SnSi<sub>4</sub>Ge<sub>4</sub>C (Cm, No. 8); HSE06; cell volume V: 398.2 Å³; number of formula units Z: 2; volume per atom: 19.91 Å³